Computed values

Calculations on C6H4CuNO2 in Fdd2 with r²SCAN+rVV10 yield an electrons per atom (filled shells, N 2p) of 3.2, a band centre from the valence band top (filled shells, N 2p) of -6.26 eV, an electrons per atom (filled shells, H 1s) of 0.6, a band centre from the valence band top (filled shells, H 1s) of -7.25 eV, an electrons per atom (filled shells, Cu 3d) of 9.6 and a band centre from the valence band top (filled shells, Cu 3d) of -1.52 eV.

With DFT (r2SCAN), we obtain for a neutral vacant silicon site (Va_Si) in Y2Si3O3N4 in P-421m (4e site (0.36, 0.86, 0.05), under Si-rich conditions) a change of net moment of 0.0 μB.

Calculations on interstitial Si in La4SiO8 in Pnma with r²SCAN with HSE06 band edges (remark: further charges may be stable) yield a transition level above valence band (+4/+2) of 3.18 eV and a transition level below conduction band (+4/+2) of 2.52 eV.

With DFT (r2SCAN), we obtain for KCrSe2 in R-3m an electron effective mass of 0.52 electron masses.

Calculations on MgMoTeO6 in P21212 with r²SCAN and r²SCAN+rVV10 yield a largest Pockels coefficient of 4.15 pm/V, a largest n3r of 32.6 pm/V and a largest n3r over the permittivity along the field of 3.13 pm/V.

Calculations on Ti4Mo3Ni in Pmmm with DFT (r2SCAN) yield a states at the Fermi level of 1.09 per eV per atom.

With r²SCAN+rVV10, we obtain for PdGeS3 in Cmc21 a field gradient Vzz (Ge) of -1.27 ×10²¹ V/m², a field gradient's asymmetry (Ge) of 0.56, a quadrupole coupling size (Ge) of 6.03 MHz and a highest NQR line (Ge) of 0.978 MHz.

With DFT (r2SCAN), we obtain for KBiF6 in Ia-3 a bulk over shear modulus of 2.29, a longitudinal sound speed of 2.54 km/s, a transverse sound speed of 1.33 km/s, a mean sound speed of 1.49 km/s, a Debye temperature of 172 K and a minimum lattice thermal conductivity of 0.43 W/(m K).

With DFT (r2SCAN), we obtain for Nb5Rh4Au in P4/mmm a plasma frequency of 5.85 eV, a rms Fermi velocity of 5.09 ×10⁵ m/s, a resistivity times mean free path of 7.72 ×10⁻¹⁶ Ω m², a lowest plasma frequency of 4.79 eV, a highest plasma frequency of 6.31 eV and a resistivity times mean free path along best axis of 6.55 ×10⁻¹⁶ Ω m².

With hybrid DFT (HSE06), we obtain for urusovite CuAlO(AsO4) a calculated least direct gap of 4.45 eV.

With r²SCAN+rVV10, we obtain for BaCa4Se5 in C2/m an energy above hull of 38 meV/atom, a cohesive energy of 4.77 eV/atom and a density of 4.14 g/cm³.

Calculations on TaAl in P21/m with SCAN+rVV10 yield a density of states within about 0.2 eV of the Fermi level of 0.453 states/eV per atom and a mean Fermi velocity of 4.532 10⁵ m/s.